Calculated properties

STF-type SiO2 at 284 K and 2.2 bar, 20% Xe in Kr, emptied to 0.02 bar / VASP (rev-vdW-DF2) / working capacity Δq: 0.855 mmol/g / share released: 64.2 %